Calculations on the Y-Pt-Sn compound YPt9Sn2 (P4/mmm) with r2SCAN meta-GGA yield a real part of the dielectric function at 633 nm of 17 and an imaginary part of the relative permittivity at 633 nm of 31.
Calculations on the niobium tin arsenide Nb12Sn3As (Pmmm) with r2SCAN meta-GGA yield a real part of the dielectric function at 633 nm of 2.9 and an imaginary part of the relative permittivity at 633 nm of 27.